First-principles data

| Crystal | Case | Method | Remark | Result |
|---|---|---|---|---|
| Si_Al or Si_Ga at the Al0.25Ga0.75As/GaAs(001) interface | 1.56×10¹⁴ per cm² | HSE06 | - | dopant energy at the interface relative to that in bulk GaAs 0.00 eV; dopant energy at the interface relative to that in bulk Al0.25Ga0.75As 0.00 eV; partitioning energy (bulk Al0.25Ga0.75As minus bulk GaAs) 0.00 eV |
| molybdenum substitution for titanium at the TiSi(010)/Si(110) interface | 1.59×10¹⁴ per cm² | HSE06 | the contact is strongly strained; an idealized interface; the same calculation in r2SCAN failed its lab check | dopant energy at the interface relative to that in bulk TiSi -0.38 eV |
| Y_Ni at the NiSi2(110)/Si(110) interface | 1.59×10¹⁴ per cm² | r²SCAN | another sort of site lies lower; a lone dopant may differ; an idealized interface; this method failed its lab check | dopant energy at the interface relative to that in bulk NiSi2 -2.38 eV; Δφ_Bn, doped minus clean interface -0.19 eV |
| GaP on Si(001) with Se incorporated on Si sites at the interface | 0.84×10¹⁴ per cm² | r²SCAN | - | interface segregation energy E_seg with respect to bulk Si -0.20 eV |
| In in place of Si at the interface of NiSi2(001) on Si(001) | 1.69×10¹⁴ per cm² | HSE06 | an idealized interface; the same calculation in r2SCAN failed its lab check | interface segregation energy E_seg with respect to bulk Si -1.04 eV; dopant energy at the interface relative to that in bulk NiSi2 -0.23 eV; partitioning energy (bulk NiSi2 minus bulk Si) -0.81 eV; Δφ_Bn, doped minus clean interface -0.05 eV |
| Ga substituting for Si at the PtSi(001)/Si(001) interface | 0.84×10¹⁴ per cm² | r²SCAN | an idealized interface; this method failed its lab check | interface segregation energy E_seg with respect to bulk Si -1.19 eV; dopant energy at the interface relative to that in bulk PtSi 0.04 eV; partitioning energy (bulk PtSi minus bulk Si) -1.23 eV |
| Si0.75Ge0.25/Si(001) heterojunction with Mg on an interfacial Ge or Si site | 1.69×10¹⁴ per cm² | r²SCAN | the alloy is an ordered stand-in | interface segregation energy E_seg with respect to bulk Si -0.25 eV; dopant energy at the interface relative to that in bulk Si0.75Ge0.25 0.06 eV; partitioning energy (bulk Si0.75Ge0.25 minus bulk Si) -0.31 eV |
| PdGe(001)/Ge(111) contact with B dopant atoms on interfacial Ge sites | 1.2×10¹⁴ per cm² | HSE06 | an idealized interface; the same calculation in r2SCAN failed its lab check | interface segregation energy E_seg with respect to bulk Ge -0.54 eV; dopant energy at the interface relative to that in bulk PdGe -1.21 eV; partitioning energy (bulk PdGe minus bulk Ge) 0.67 eV |
| graded SiO2/Si(111) interface containing interstitial chlorine | 1.95×10¹⁴ per cm² | r²SCAN | another sort of site lies lower; a lone dopant may differ; an idealized interface; this method failed its lab check | interface segregation energy E_seg with respect to bulk Si -2.70 eV; upward shift of the SiO2 band edges relative to silicon caused by the dopant -0.10 eV |
| NiGe(101)/Ge(111) contact with P dopant atoms on interfacial Ge sites | 1.79×10¹⁴ per cm² | HSE06 | the reference site may not be converged; an idealized interface; the same calculation in r2SCAN failed its lab check | interface segregation energy E_seg with respect to bulk Ge -1.29 eV; dopant energy at the interface relative to that in bulk NiGe -0.23 eV; partitioning energy (bulk NiGe minus bulk Ge) -1.06 eV |
| H_i at the NiGe(101)/Ge(111) interface | 0.9×10¹⁴ per cm² | r²SCAN | an idealized interface; this method failed its lab check | interface segregation energy E_seg with respect to bulk Ge -1.61 eV; dopant energy at the interface relative to that in bulk NiGe -0.75 eV |
| Si0.75Ge0.25/Si(110) heterojunction with Sn on an interfacial Ge or Si site | 1.19×10¹⁴ per cm² | r²SCAN | the alloy is an ordered stand-in | interface segregation energy E_seg with respect to bulk Si -0.02 eV; dopant energy at the interface relative to that in bulk Si0.75Ge0.25 -0.02 eV; partitioning energy (bulk Si0.75Ge0.25 minus bulk Si) 0.01 eV; band line-up shift (Si0.75Ge0.25 minus Si) 0.00 eV |